T′-neodymium cuprate in #139 by PBE → lattice parameter a 3.975 angstrom, c 12.352 angstrom; vs experiment: a = 3.944 Å (tetragonal)
tetragonal Ni4Co3 in #139, uniaxial strain ∥ [001]: +0.8% by PBEsol → lattice parameter a 2.431 angstrom, c 24.57 angstrom, calculated density 9.411 g/cm^3, mean nearest-neighbour distance 2.431 angstrom, min. Co–1NN distance 2.431 angstrom, largest Co–ligand distance in the first coordination shell 2.450 angstrom
vacancy-ordered double perovskite Cs2SnBr6 in Fm-3m by PBE+D3 → lattice parameter a 10.901 angstrom; vs experiment: a = 10.77 Å (K2PtCl6 type)
HfPdCu in I4mm, -1% biaxial strain in the (110) plane by r2SCAN → lattice parameter a 3.372 angstrom, c 8.276 angstrom, calculated density 12.30 g/cm^3, mean nearest-neighbour distance 2.735 angstrom, min. Hf–1NN distance 2.739 angstrom, largest Hf–ligand distance in the first coordination shell 2.775 angstrom